First-principles data

Crystal  Symmetry  Theory  Remark  Result
Sc₄InGaC₂  P6̄m2, No. 187  DFT-r2SCAN  -  cell volume 143.1 Å³; number of formula units Z 1
PbGe₁₄Si  P3m1, No. 156  PET-OMat-S (machine-learned potential)  -  unit-cell volume (16 atoms) 396.2 Å³
KCuFe(PO₄)₂  P2₁/c, No. 14  r2SCAN+U  -  volume of the conventional unit cell 648.4 Å³; number of formula units Z 4
BeSi₂Te  R3m, No. 160  r2SCAN+rVV10  -  unit-cell volume (hexagonal axes) 254.6 Å³; number of atoms in the cell 12; volume per atom 21.22 Å³
Ti₆N₂O  P3̄1m, No. 162  DFT-r2SCAN  -  cell volume V 110.3 Å³; number of atoms in the cell 9
Sr₂AuO₂Br  R3̄m, No. 166  r2SCAN+D3(BJ)  -  cell volume (hexagonal axes) 411.0 Å³; number of atoms in the cell 18
AcSb  Fm-3m  r2SCAN+rVV10  -  unit cell volume (8 atoms) 310.6 Å³; volume per atom 38.83 Å³
BaAu₄Al₄  I4/m, No. 87  DFT-r2SCAN  -  volume of the conventional unit cell 379.1 Å³; number of atoms in the cell 18
SrMgIn3  I-4m2  DFT-r2SCAN  -  unit-cell volume 279.2 Å³; number of formula units Z 2
YMgAl  P6̄2m, No. 189  SevenNet-0 (machine-learned potential)  -  unit cell volume (Z = 3) 210.1 Å³
In₂ZnN  Cmcm, No. 63  DFT-r2SCAN  -  unit cell volume 270.6 Å³; number of atoms in the cell 16; volume per atom 16.91 Å³
MgCd2Hg2S5  Imm2  PET-OMAD-S (machine-learned potential)  -  unit cell volume 489.8 Å³; number of formula units Z 2
Sr₃AsClBr₂  P4/mmm, No. 123  LAK  -  unit cell volume 242.0 Å³; number of atoms in the cell 7; volume per atom 34.57 Å³
KHf₃Te₆  P3̄m1, No. 164  DFT-r2SCAN  -  conventional cell volume (Z = 1) 318.3 Å³; volume per atom 31.83 Å³
Sr₂FeSbO₆  C2/m, No. 12  PBE+U  -  cell volume V (20 atoms) 257.6 Å³
Al5PSb4  R3m  DFT-r2SCAN  -  unit cell volume (hexagonal axes) 827.1 Å³; number of formula units Z 3
Hf2NbBi  P4/mmm  DFT-r2SCAN  -  unit cell volume (Z = 1) 85.80 Å³
HfO₂ (hafnium oxide)  P4₂/nmc, No. 137  DFT-PBE  -  unit cell volume (Z = 2) 67.25 Å³
hcp Ru  P63/mmc  rev-vdW-DF2  -  unit cell volume 27.51 Å³; number of atoms in the cell 2
Eu₂Ir₃Pt  R3̄m, No. 166  SevenNet-0 (machine-learned potential)  -  unit cell volume (hexagonal axes) 343.4 Å³; number of atoms in the cell 18
Sr₂CuRuFe₂Si₄  C222, No. 21  DFT-HSE06  doubtful  unit cell volume (20 atoms) 358.4 Å³
CoAuSe₂Br₄  P2₁, No. 4  r2SCAN+rVV10  -  unit cell volume 397.8 Å³; number of formula units Z 2
NaLiB₂C₂  P6̄m2, No. 187  DFT-r2SCAN  -  unit-cell volume (12 atoms) 102.1 Å³
SrPdIn  P6̄2m, No. 189  AM05  -  unit-cell volume 218.1 Å³; number of formula units Z 3